Ag2Ba2Te3 in C2/m, no. 12, temperature: 300
functional: HSE06
lattice thermal conductivity in its best direction at 300 K by the Boltzmann equation in HSE06: 0.62 W/(m K)
mean lattice thermal conductivity with one isotope of each element at 300 K by the Boltzmann equation in HSE06: 0.52 W/(m K)
share of the heat-carrying phonons' scattering that is by four-phonon collisions at 300 K by the Boltzmann equation in HSE06: 17.0 %
free path beyond which half of the heat is carried at 300 K by the Boltzmann equation in HSE06: 15.2 nm
lattice thermal conductivity along a at 300 K by the Boltzmann equation in HSE06: 0.49 W/(m K)
lattice thermal conductivity along b at 300 K by the Boltzmann equation in HSE06: 0.62 W/(m K)

Sm2GeO5 in P21/c, no. 14, temperature: 300
functional: HSE06
lattice thermal conductivity in its best direction at 300 K by the Boltzmann equation in HSE06: 2.55 W/(m K)
mean lattice thermal conductivity with one isotope of each element at 300 K by the Boltzmann equation in HSE06: 2.13 W/(m K)
share of the heat-carrying phonons' scattering that is by four-phonon collisions at 300 K by the Boltzmann equation in HSE06: 9.0 %
free path beyond which half of the heat is carried at 300 K by the Boltzmann equation in HSE06: 13.2 nm
lattice thermal conductivity along a at 300 K by the Boltzmann equation in HSE06: 1.68 W/(m K)
lattice thermal conductivity along b at 300 K by the Boltzmann equation in HSE06: 2.32 W/(m K)